Compound  Space group  Theory  Result
Zn5Ga2  Ibam  r²SCAN  Ga-site V_zz 1.08 ×10²¹ V/m²; quadrupole asymmetry parameter for gallium 0.87; magnitude of C_Q(Ga) 4.48 MHz; highest-frequency Ga NQR line 2.51 MHz
BaNdFe2O5  Pmma  r²SCAN+U  Ba-site V_zz 5.94 ×10²¹ V/m²; quadrupole asymmetry parameter for barium 0.12; magnitude of C_Q(Ba) 33.9 MHz; highest-frequency Ba NQR line 17.0 MHz
ScZr₂Ni₄Si₄  Immm  r²SCAN  Sc-site V_zz 0.79 ×10²¹ V/m²; quadrupole asymmetry parameter for scandium 0.21; magnitude of C_Q(Sc) 4.21 MHz; highest-frequency Sc NQR line 0.897 MHz; Zr-site V_zz -4.55 ×10²¹ V/m²; quadrupole asymmetry parameter for zirconium 0.89
Sr₂Sn₂AsP  P4mm  r²SCAN+rVV10  As-site V_zz 18.6 ×10²¹ V/m²; quadrupole asymmetry parameter for arsenic 0.00; magnitude of C_Q(As) 140 MHz; highest-frequency As NQR line 70.0 MHz; P-site V_zz 7.13 ×10²¹ V/m²; quadrupole asymmetry parameter for phosphorus 0.00
Tl₂AgBiF₆  C2/m  r²SCAN  Tl-site V_zz -4.51 ×10²¹ V/m²; quadrupole asymmetry parameter for thallium 0.60; Ag-site V_zz 4.62 ×10²¹ V/m²; quadrupole asymmetry parameter for silver 0.11; Bi-site V_zz -6.22 ×10²¹ V/m²; quadrupole asymmetry parameter for bismuth 0.36
Mg2Rh5Si2As  P4/mbm  r²SCAN  Mg-site V_zz 1.25 ×10²¹ V/m²; quadrupole asymmetry parameter for magnesium 0.35; magnitude of C_Q(Mg) 5.99 MHz; highest-frequency Mg NQR line 1.76 MHz; Si-site V_zz -3.12 ×10²¹ V/m²; quadrupole asymmetry parameter for silicon 0.28
Hf₃AsN  Cmcm  r²SCAN  As-site V_zz -6.12 ×10²¹ V/m²; quadrupole asymmetry parameter for arsenic 0.24; magnitude of C_Q(As) 46.0 MHz; highest-frequency As NQR line 23.2 MHz; N-site V_zz -2.03 ×10²¹ V/m²; quadrupole asymmetry parameter for nitrogen 0.74
Y₅Sb₃F  P6₃/mcm  r²SCAN  Sb-site V_zz 7.23 ×10²¹ V/m²; quadrupole asymmetry parameter for antimony 0.02; magnitude of C_Q(Sb) 95.0 MHz; highest-frequency Sb NQR line 28.5 MHz; F-site V_zz 0.96 ×10²¹ V/m²; quadrupole asymmetry parameter for fluorine 0.00
Y3Rh2Cu  P-3m1  r²SCAN  Cu-site V_zz -0.04 ×10²¹ V/m²
Rh₃Zn₂Ge  P3̄m1  r²SCAN  Zn-site V_zz 0.02 ×10²¹ V/m²; Ge-site V_zz 0.79 ×10²¹ V/m²; quadrupole asymmetry parameter for germanium 0.00; magnitude of C_Q(Ge) 3.76 MHz; highest-frequency Ge NQR line 0.627 MHz
Sr2FeAs2O6  C2/m  r²SCAN+U  As-site V_zz -22.7 ×10²¹ V/m²; quadrupole asymmetry parameter for arsenic 0.13; magnitude of C_Q(As) 171 MHz; highest-frequency As NQR line 85.7 MHz
Y₈NiTe₄Se₃  R3̄m  r²SCAN+rVV10  Ni-site V_zz -0.92 ×10²¹ V/m²; quadrupole asymmetry parameter for nickel 0.00; magnitude of C_Q(Ni) 3.59 MHz; highest-frequency Ni NQR line 1.80 MHz; Se-site V_zz 3.08 ×10²¹ V/m²; quadrupole asymmetry parameter for selenium 0.02